DFT results

ZrOSe [P213] / r2SCAN meta-GGA / lattice thermal conductivity along a at 300 K by the Boltzmann equation in r2SCAN: 8.09 W/(m K) / lattice thermal conductivity along b at 300 K by the Boltzmann equation in r2SCAN: 8.09 W/(m K) / lattice thermal conductivity along c at 300 K by the Boltzmann equation in r2SCAN: 8.09 W/(m K) / free path beyond which half of the heat is carried at 300 K by the Boltzmann equation in r2SCAN: 49.0 nm / mean lattice thermal conductivity with one isotope of each element at 300 K by the Boltzmann equation in r2SCAN: 8.37 W/(m K) / share of the heat-carrying phonons' scattering that is by four-phonon collisions at 300 K by the Boltzmann equation in r2SCAN: 3.0 %
Al2GaP3 [Immm] / HSE06 hybrid DFT / lowest optical phonon at the zone centre (negative if imaginary): 40.27 cm⁻¹
CdIn2PbCl6 [R3] / PET-MAD-S 1.6 (machine-learned potential) / elastic constant C44: 6.66 GPa / Poisson's ratio (Hill average): 0.406 / longitudinal speed of sound in a polycrystal: 2.572 km/s / transverse speed of sound in a polycrystal: 1.024 km/s / elastic Debye temperature: 110.2 K
Sr4O2SBr2 [C2/m] / r2SCAN meta-GGA (remark: doubtful) / hole mass (harmonic mean over directions): 1.265 m_e
AlPd4La2Ge3 [P-4m2] / r2SCAN meta-GGA / field gradient Vzz (La): 3.99 ×10²¹ V/m² / field gradient's asymmetry (La): 0.86 / quadrupole coupling size (La): 19.9 MHz / highest NQR line (La): 3.92 MHz / field gradient Vzz (Al): -1.71 ×10²¹ V/m² / field gradient's asymmetry (Al): 0.00
Mn3Ir3CrV [P-6m2], uniaxially strained by -2% along [11-20] / SevenNet-l3i5 (machine-learned potential) / energy relative to the unstrained cell: 2.185 meV/atom / uniaxial stress, positive in tension: -2.833 GPa
Fr2TlAgI6 [Fm-3m] / r²SCAN+rVV10 / plasma frequency: 1.65 eV / rms Fermi velocity: 3.76 ×10⁵ m/s / resistivity times mean free path: 74.6 ×10⁻¹⁶ Ω m²
CsPt4O8 [C2/m] / HSE06 hybrid DFT / free path beyond which half of the heat is carried at 300 K by the Boltzmann equation in HSE06: 68.7 nm / share of the heat-carrying phonons' scattering that is by four-phonon collisions at 300 K by the Boltzmann equation in HSE06: 8.0 % / rise in the lattice thermal conductivity in HSE06 at 300 K with one isotope of each element: 2.2 %
Si7C3 [Cm], Sb substituting for Si (site 4 of 7), 1 in 21 / DFT (PBEsol) / substitution energy: 1.52 eV
amorphous In19Sn11Se70 (at.%) / r2SCAN meta-GGA (remark: a learned potential made the glass) / static dielectric constant: 16.577
Ni4CoZr [F-43m], at a pressure of 2.5 GPa / r²SCAN+SOC / net magnetic moment: 0.42 μB/atom
TiCr2AlC2 [P63/mmc] / r2SCAN meta-GGA / states at the Fermi level per eV per atom of its element (Ti 3d): 0.26 / states at the Fermi level per eV per atom of its element (Cr 3d): 0.73 / states at the Fermi level per eV per atom of its element (Al 3p): 0.15 / states at the Fermi level per eV per atom of its element (C 2p): 0.14